First-principles data

With rev-vdW-DF2, we obtain for Zn₃ScS₄ [Cmmm, #65] a unit cell volume (16 atoms) of 274.2 Å³.

With DFT (PBE), we obtain for tetragonal CaCl₂ a unit cell volume of 174.9 Å³ and a number of atoms in the cell of 6.

With rev-vdW-DF2, we obtain for TaWS₄ [Pm, #6] a unit cell volume of 110.8 Å³, a number of atoms in the cell of 6 and a volume per atom of 18.46 Å³.

Calculations on CaFeNiP₂ [I-4m2, #119] with r2SCAN meta-GGA yield a unit cell volume (Z = 2) of 148.2 Å³.

Calculations on Bi6Cu3S10I [Pnma] with r2SCAN meta-GGA yield a unit cell volume (Z = 4) of 1936 Å³.

With r2SCAN meta-GGA, we obtain for perovskite-type YRh₃B a unit cell volume of 72.96 Å³ and a number of atoms in the cell of 5.

Calculations on Pb₂HfTiO₆ [P4mm, #99] with LDA+U yield a unit cell volume of 129.0 Å³ and a number of formula units Z of 1.

Calculations on Zn₃SiGe₂C₃S₃ [P31m, #157] with DFT-LDA yield a unit cell volume of 170.1 Å³ and a number of atoms in the cell of 12.

With r2SCAN meta-GGA, we obtain for Pd₂In₃ [P-3m1, #164] a unit cell volume of 99.87 Å³ and a number of atoms in the cell of 5.

With PET-MAD-S 1.6 (machine-learned potential), we obtain for Li2BiAsF12 [P-1] a unit cell volume of 200.3 Å³ and a number of atoms in the cell of 16.

With WC, we obtain for rutile SnO2 [P42/mnm] a unit cell volume (Z = 2) of 75.50 Å³.

Calculations on RuP [Pnma, #62] with r2SCAN meta-GGA yield a unit cell volume of 107.8 Å³ and a number of atoms in the cell of 8.

With DFT (PBEsol), we obtain for AlB2-type HfB₂ [P6/mmm, #191] a unit cell volume of 29.19 Å³ and a number of atoms in the cell of 3.

Calculations on Mg₂Ga₂Te₂Se₃ [C2/m, #12] with PET-OMAD-S+D3(BJ) (machine-learned potential) yield a unit cell volume (Z = 2) of 435.1 Å³.

With DFT (PBEsol), we obtain for WTaTiC₃ [P-6, #174] a unit cell volume (6 atoms) of 64.34 Å³ and a volume per atom of 10.72 Å³.

With r2SCAN meta-GGA, we obtain for Li3BN2 [P21/c] a unit cell volume of 222.5 Å³ and a number of formula units Z of 4.

Calculations on CsLaGeS₄ [P2₁, #4] with DFT (PBEsol) yield a unit cell volume (Z = 2) of 398.0 Å³ and a volume per atom of 28.43 Å³.

With AM05, we obtain for Be4Te3O [P-43m] a unit cell volume of 139.1 Å³ and a number of formula units Z of 1.

Calculations on Nb4CrN5 [I4/mmm] with DFT (PBEsol) (remark: not the ground state) yield a unit cell volume of 203.7 Å³ and a number of atoms in the cell of 20.

With r2SCAN meta-GGA, we obtain for ZnTe [F-43m, #216] a unit cell volume (Z = 4) of 228.7 Å³.

With r2SCAN0, we obtain for Mo5Ge3 [P63/mcm] a unit cell volume of 239.4 Å³ and a number of atoms in the cell of 16.

Calculations on La2MgO4 [Cmce] with HSE06 hybrid DFT yield a unit cell volume (Z = 4) of 383.3 Å³.

Calculations on NiSe₂ [P6₃mc, #186] with DFT-LDA yield a unit cell volume of 104.0 Å³ and a number of atoms in the cell of 6.

Calculations on RbBiSTe [R3m, #160] with r2SCAN+rVV10 yield a unit cell volume (hexagonal axes, 12 atoms) of 396.0 Å³.